DFT results

With r²SCAN+rVV10 shifted to the HSE06 gap, we obtain for K2Hg2Te2Se (C2/m) a refractive index extrapolated to infinite wavelength of 2.80, a high-frequency dielectric constant ε_∞ of 7.82, a 589 nm refractive index of 3.21, a long-wavelength Δn of 0.529, a birefringence at a wavelength of 589 nm of 0.928 and an optical absorption edge at 1 μm⁻¹ (direct transitions only) of 1.40 eV.
With r²SCAN+U shifted to the HSE06 gap, we obtain for BaFe2Nb2(PO4)6 (R3) a refractive index extrapolated to infinite wavelength of 1.79, a high-frequency dielectric constant ε_∞ of 3.22, a 589 nm refractive index of 1.84, a long-wavelength Δn of 0.026, a birefringence at a wavelength of 589 nm of 0.027 and an Abbe value of 23.
Calculations on Rb3ZnCl5 (I4/mcm) with r²SCAN+rVV10 shifted to the HSE06 gap yield a refractive index extrapolated to infinite wavelength of 1.63, a high-frequency dielectric constant ε_∞ of 2.67, a 589 nm refractive index of 1.65, a long-wavelength Δn of 0.004, a birefringence at a wavelength of 589 nm of 0.004 and an Abbe value of 50.
With r²SCAN+rVV10 shifted to the HSE06 gap, we obtain for Cs2ReO2Cl4 (I4/mmm) a refractive index extrapolated to infinite wavelength of 1.90, a high-frequency dielectric constant ε_∞ of 3.60, a 589 nm refractive index of 2.00, a long-wavelength Δn of 0.098, a birefringence at a wavelength of 589 nm of 0.037 and an optical absorption edge at 1 μm⁻¹ (direct transitions only) of 2.54 eV.
Calculations on CmV(PO4)2 (C2) with r²SCAN+U shifted to the HSE06 gap yield a refractive index extrapolated to infinite wavelength of 1.79, a high-frequency dielectric constant ε_∞ of 3.20, a 589 nm refractive index of 1.81, a long-wavelength Δn of 0.079, a birefringence at a wavelength of 589 nm of 0.090 and an Abbe value of 48.
With r²SCAN+rVV10 shifted to the HSE06 gap, we obtain for C14H15NO7 (P21) a refractive index extrapolated to infinite wavelength of 1.74, a high-frequency dielectric constant ε_∞ of 3.02, a 589 nm refractive index of 1.79, a long-wavelength Δn of 0.330, a birefringence at a wavelength of 589 nm of 0.413 and an Abbe value of 17.
Calculations on Cs3Zr2I9 (P63/mmc) with r²SCAN+rVV10 shifted to the HSE06 gap yield a refractive index extrapolated to infinite wavelength of 2.23, a high-frequency dielectric constant ε_∞ of 4.98, a 589 nm refractive index of 2.22, a long-wavelength Δn of 0.177, a birefringence at a wavelength of 589 nm of 0.379 and an optical absorption edge at 1 μm⁻¹ (direct transitions only) of 1.35 eV.
Calculations on Na2Cu2USe4 (C2/m) with r²SCAN shifted to the HSE06 gap yield a refractive index extrapolated to infinite wavelength of 2.57, a high-frequency dielectric constant ε_∞ of 6.61, a 589 nm refractive index of 3.02, a long-wavelength Δn of 0.271, a birefringence at a wavelength of 589 nm of 0.818 and an optical absorption edge at 1 μm⁻¹ (direct transitions only) of 2.18 eV.
With r²SCAN shifted to the HSE06 gap, we obtain for La2YSbO7 (Imma) a refractive index extrapolated to infinite wavelength of 1.95, a high-frequency dielectric constant ε_∞ of 3.81, a 589 nm refractive index of 1.98, a long-wavelength Δn of 0.012, a birefringence at a wavelength of 589 nm of 0.013 and an Abbe value of 41.
With r²SCAN+U shifted to the HSE06 gap, we obtain for K2V2O5 (C2/m) a refractive index extrapolated to infinite wavelength of 1.89, a high-frequency dielectric constant ε_∞ of 3.59, a 589 nm refractive index of 1.95, a long-wavelength Δn of 0.101, a birefringence at a wavelength of 589 nm of 0.078 and an Abbe value of 19.
With r²SCAN+rVV10 shifted to the HSE06 gap, we obtain for C4H2Cl2N4O3 (P21/c) a refractive index extrapolated to infinite wavelength of 1.80, a high-frequency dielectric constant ε_∞ of 3.24, a 589 nm refractive index of 1.85, a long-wavelength Δn of 0.326, a birefringence at a wavelength of 589 nm of 0.366 and an Abbe value of 22.
With r²SCAN+U+rVV10 shifted to the HSE06 gap, we obtain for BaCrSn2F8 (P-1) a refractive index extrapolated to infinite wavelength of 1.80, a high-frequency dielectric constant ε_∞ of 3.23, a 589 nm refractive index of 1.84, a long-wavelength Δn of 0.069, a birefringence at a wavelength of 589 nm of 0.092 and an Abbe value of 23.
With r²SCAN+U shifted to the HSE06 gap, we obtain for BaNiPuO6 (P21/c) a refractive index extrapolated to infinite wavelength of 2.25, a high-frequency dielectric constant ε_∞ of 5.08, a 589 nm refractive index of 2.48, a long-wavelength Δn of 0.234, a birefringence at a wavelength of 589 nm of 0.352 and an optical absorption edge at 1 μm⁻¹ (direct transitions only) of 2.31 eV.
Calculations on Ta2MoO6 (P42/mnm) with r²SCAN+U shifted to the HSE06 gap yield a refractive index extrapolated to infinite wavelength of 2.63, a high-frequency dielectric constant ε_∞ of 6.94, a 589 nm refractive index of 2.90, a long-wavelength Δn of 0.783, a birefringence at a wavelength of 589 nm of 1.109 and an optical absorption edge at 1 μm⁻¹ (direct transitions only) of 1.63 eV.
Calculations on Na6CeO5 (I4mm) with r²SCAN shifted to the HSE06 gap yield a refractive index extrapolated to infinite wavelength of 1.74, a high-frequency dielectric constant ε_∞ of 3.03, a 589 nm refractive index of 1.78, a long-wavelength Δn of 0.025, a birefringence at a wavelength of 589 nm of 0.025 and an Abbe value of 22.
Calculations on In2F3 (C2/m) with r²SCAN shifted to the HSE06 gap yield a refractive index extrapolated to infinite wavelength of 2.07, a high-frequency dielectric constant ε_∞ of 4.27, a 589 nm refractive index of 2.25, a long-wavelength Δn of 0.165, a birefringence at a wavelength of 589 nm of 0.233 and an optical absorption edge at 1 μm⁻¹ (direct transitions only) of 2.67 eV.
Calculations on CaZnCoF6 (P-31c) with r²SCAN+U shifted to the HSE06 gap yield a refractive index extrapolated to infinite wavelength of 1.48, a high-frequency dielectric constant ε_∞ of 2.19, a 589 nm refractive index of 1.49, a long-wavelength Δn of 0.020, a birefringence at a wavelength of 589 nm of 0.021 and an Abbe value of 82.
With r²SCAN shifted to the HSE06 gap, we obtain for disodium hexachloropalladate (P21/c) a refractive index extrapolated to infinite wavelength of 2.11, a high-frequency dielectric constant ε_∞ of 4.45, a 589 nm refractive index of 2.33, a long-wavelength Δn of 0.021, a birefringence at a wavelength of 589 nm of 0.035 and an Abbe value of 4.8.
With r²SCAN shifted to the HSE06 gap, we obtain for YSc3(BO3)4 (P-1) a refractive index extrapolated to infinite wavelength of 1.80, a high-frequency dielectric constant ε_∞ of 3.24, a 589 nm refractive index of 1.82, a long-wavelength Δn of 0.065, a birefringence at a wavelength of 589 nm of 0.067 and an Abbe value of 54.
Calculations on Rb3ScBi2 (Ibam) with r²SCAN shifted to the HSE06 gap with spin–orbit coupling yield a refractive index extrapolated to infinite wavelength of 2.68, a high-frequency dielectric constant ε_∞ of 7.17, a 589 nm refractive index of 2.88, a long-wavelength Δn of 0.247, a birefringence at a wavelength of 589 nm of 0.359 and an optical absorption edge at 1 μm⁻¹ (direct transitions only) of 1.29 eV.
Calculations on KNiFe(PO4)2 (P21/c) with r²SCAN+U shifted to the HSE06 gap yield a refractive index extrapolated to infinite wavelength of 1.72, a high-frequency dielectric constant ε_∞ of 2.96, a 589 nm refractive index of 1.76, a long-wavelength Δn of 0.047, a birefringence at a wavelength of 589 nm of 0.061 and an Abbe value of 25.
With r²SCAN+rVV10 shifted to the HSE06 gap, we obtain for C6H20BGaO (P-1) a refractive index extrapolated to infinite wavelength of 1.57, a high-frequency dielectric constant ε_∞ of 2.46, a 589 nm refractive index of 1.58, a long-wavelength Δn of 0.033, a birefringence at a wavelength of 589 nm of 0.035 and an Abbe value of 57.
Calculations on YPuI6 (C2) with r²SCAN+rVV10 shifted to the HSE06 gap yield a refractive index extrapolated to infinite wavelength of 1.98, a high-frequency dielectric constant ε_∞ of 3.93, a 589 nm refractive index of 2.04, a long-wavelength Δn of 0.042, a birefringence at a wavelength of 589 nm of 0.053 and an Abbe value of 21.
Calculations on Rb4AsCl (I41/amd) with r²SCAN+rVV10 shifted to the HSE06 gap yield a refractive index extrapolated to infinite wavelength of 2.36, a high-frequency dielectric constant ε_∞ of 5.55, a 589 nm refractive index of 2.33, a long-wavelength Δn of 0.061, a birefringence at a wavelength of 589 nm of 0.407 and an optical absorption edge at 1 μm⁻¹ (direct transitions only) of 0.74 eV.